DFT results

formula & symmetry & case & functional & median heat-carrier MFP [nm] & thermal-conductivity-weighted median phonon group velocity [km s⁻¹] & median τ of heat-carrying phonons [ps] \\
\hline
tau-Co₂₀Al₃B₆ & - & at 600 K & DFT (r2SCAN) & 18 & 3.4 & 4.1 \\
Rb₃W₂Cl₉ & P6₃/mmc & at 300 K & r2SCAN+U+rVV10 & 6.9 & 1.5 & 4.4 \\